1. orthorhombic CsCuSc₂S₄ [Cmcm]: r2SCAN band centre from the valence band top (filled shells, S 3p) -3.12 eV
2. Pt12AuSb3 [P4/mmm]: r2SCAN resistivity times mean free path along worst axis 34.3 ×10⁻¹⁶ Ω m²